Calculations on Pd$_{4}$Au$_{4}$Zn [I4/mmm, No. 139] with r²SCAN yield a theoretical band gap of 0.0 eV.